compound, symmetry, case, functional, remark, result
tetragonal Ti6CoPt, I4/mmm, "(001) biaxial strain, ε_∥ = +2%, ε_⊥ = 0", r2SCAN, -, strain energy E_s 12.71 meV/atom; mean in-plane stress (negative in compression) 6.257 GPa
monoclinic Ga2SeTe2, Cc, -0.5% isotropic strain within the (010) plane, MACE-MPA-0 (machine-learned potential), -, strain energy E_s 0.244 meV/atom; mean in-plane stress (negative in compression) -0.255 GPa
SiGe, Pmma, "+4.5% biaxial strain in the (010) plane, other dimensions held", PET-OMat-S (machine-learned potential), -, strain energy E_s 45.45 meV/atom; mean in-plane stress (negative in compression) 6.651 GPa
trigonal TiNb3CN3, P3m1, "uniaxial strain ∥ [11-20]: -3.6%, transverse dimensions constant", PET-MAD-S 1.6 (machine-learned potential), -, strain energy E_s 17.59 meV/atom; axial stress under uniaxial loading (tensile positive) -14.85 GPa
CsPbTlCl6, P312, "+2% biaxial strain in the (11-20) plane, other dimensions held", r2SCAN, -, strain energy E_s 2.299 meV/atom; mean in-plane stress (negative in compression) 0.462 GPa
A15 V3Sn, -, +1% isotropic strain within the (001) plane, CHGNet 0.3.0 (machine-learned potential), -, strain energy E_s 1.334 meV/atom; mean in-plane stress (negative in compression) 1.317 GPa
monoclinic NiCu6, C2/m, uniaxial strain ∥ [010]: -0.75%, GFN1-xTB (tight binding), -, strain energy E_s 0.067 meV/atom; axial stress under uniaxial loading (tensile positive) -0.458 GPa
rhombohedral ordered In0.6Ga0.2Al0.2N, R3m, "(10-10) biaxial strain, ε_∥ = +3%, ε_⊥ = 0", PBEsol, -, strain energy E_s 26.48 meV/atom; mean in-plane stress (negative in compression) 9.709 GPa
tetragonal Ba2CuInO3S, P4/nmm, +1.5% shear deformation between [110] and [001], PBEsol, "doubtful: the cells may differ in a second way, such as a distortion that only some of them made, so their differences needn't come from the stated change", strain energy E_s 0.457 meV/atom
tetragonal Y2NBi, P4/nmm, -1% isotropic strain within the (110) plane, PET-OMAD-S (machine-learned potential), -, strain energy E_s 2.763 meV/atom; mean in-plane stress (negative in compression) -1.988 GPa
monoclinic CaHfGeO5, C2/c, "(001) biaxial strain, ε_∥ = +3%, ε_⊥ = 0", PBEsol, -, strain energy E_s 18.36 meV/atom; mean in-plane stress (negative in compression) 6.921 GPa
monoclinic ordered AlSI0.5Br0.5, Cm, +2.4% shear deformation between [010] and [100], r2SCAN+D3(BJ), -, strain energy E_s 0.457 meV/atom; shear stress τ 0.214 GPa
trigonal NbMo3CN3, P3m1, +0.8% isotropic strain within the (0001) plane, SevenNet-0 (machine-learned potential), -, strain energy E_s 2.213 meV/atom; mean in-plane stress (negative in compression) 4.064 GPa
SrCaS2, P4/mmm, -1.5% biaxial strain in the (001) plane, WC, -, strain energy E_s 5.778 meV/atom; mean in-plane stress (negative in compression) -2.401 GPa
TiSiC2, P63mc, "-4.5% biaxial strain in the (10-10) plane, other dimensions held", rMS-RPBEl, -, strain energy E_s 67.43 meV/atom; mean in-plane stress (negative in compression) -21.71 GPa
tetragonal Y2BiO2, I4/mmm, +1.2% isotropic strain within the (100) plane, SevenNet-l3i5 (machine-learned potential), -, strain energy E_s 1.666 meV/atom; mean in-plane stress (negative in compression) 1.075 GPa
4H-SiC, P63mc, -0.5% biaxial strain in the (11-20) plane, PET-OMAD-S (machine-learned potential), -, strain energy E_s 0.865 meV/atom; mean in-plane stress (negative in compression) -2.687 GPa
tetragonal MgLa3Ce3Sn, P-4m2, "(110) biaxial strain, ε_∥ = +3%, ε_⊥ = 0", SevenNet-l3i5 (machine-learned potential), -, strain energy E_s 12.38 meV/atom; mean in-plane stress (negative in compression) 2.018 GPa
Mg2ZnAs2, P3m1, -0.75% biaxial strain in the (0001) plane, PET-MAD-S 1.6 (machine-learned potential), -, strain energy E_s 1.052 meV/atom; mean in-plane stress (negative in compression) -1.146 GPa
tetragonal YBiO2I2, P4mm, "(001) biaxial strain, ε_∥ = +3%, ε_⊥ = 0", r2SCAN+D3(BJ), -, strain energy E_s 19.29 meV/atom; mean in-plane stress (negative in compression) 3.985 GPa
hexagonal LaPtSn, P-6m2, -3.6% isotropic strain within the (11-20) plane, r2SCAN+rVV10, doubtful, strain energy E_s 22.79 meV/atom
NaCl-type SrSe, -, -3.6% isotropic strain within the (001) plane, AM05, -, strain energy E_s 30.76 meV/atom; mean in-plane stress (negative in compression) -5.049 GPa
tetragonal ordered Ga0.2Al0.8P, I-4, +0.8% isotropic strain within the (001) plane, r2SCAN, -, strain energy E_s 1.123 meV/atom; mean in-plane stress (negative in compression) 1.113 GPa
tetragonal LiHg2BSe4, I-4, -3% isotropic strain within the (001) plane, optB88-vdW, -, strain energy E_s 8.405 meV/atom; mean in-plane stress (negative in compression) -1.960 GPa
trigonal Ir7RhNi2, P3m1, uniaxial strain ∥ [0001]: -1.5%, HSE06, -, strain energy E_s 4.286 meV/atom; axial stress under uniaxial loading (tensile positive) -6.637 GPa
tetragonal Rb2In2PbSn, P4mm, +3.6% shear deformation between [001] and [110], r2SCAN, -, strain energy E_s 1.002 meV/atom; shear stress τ 0.251 GPa
trigonal Ti3C2N, P-3m1, "uniaxial strain ∥ [1-100]: +2.4%, transverse dimensions constant", SevenNet-l3i5 (machine-learned potential), -, strain energy E_s 8.103 meV/atom; axial stress under uniaxial loading (tensile positive) 10.56 GPa
rhombohedral Na3Ag3Sb2, R-3m, uniaxial strain ∥ [0001]: -1%, MACE-MPA-0 (machine-learned potential), -, strain energy E_s 0.408 meV/atom; axial stress under uniaxial loading (tensile positive) -0.479 GPa
monoclinic Sn2PtS6, C2/m, -0.5% isotropic strain within the (001) plane, optPBE-vdW, -, strain energy E_s 0.318 meV/atom; mean in-plane stress (negative in compression) -0.378 GPa
hexagonal RuNi2Cu, P-6m2, +1% isotropic strain within the (11-20) plane, PET-OMat-S (machine-learned potential), -, strain energy E_s 2.331 meV/atom; mean in-plane stress (negative in compression) 3.116 GPa
CdSiP2, I-42d, -1.5% biaxial strain in the (001) plane, PBEsol, -, strain energy E_s 3.296 meV/atom; mean in-plane stress (negative in compression) -1.641 GPa
tetragonal FrInO2, I-42d, "uniaxial strain ∥ [100]: +2%, transverse dimensions constant", SCAN+rVV10, -, strain energy E_s 2.498 meV/atom; axial stress under uniaxial loading (tensile positive) 2.122 GPa